Calculations on MnAlSn [P4/nmm, #129] with DFT-PBE yield a unit cell volume (Z = 2) of 105.8 Å³.
Calculations on NbRu2Ni3Al4 [P4mm, #99] with DFT-r2SCAN yield a volume of the unit cell of 129.8 Å³, a number of formula units Z of 1 and a volume per atom of 12.98 Å³.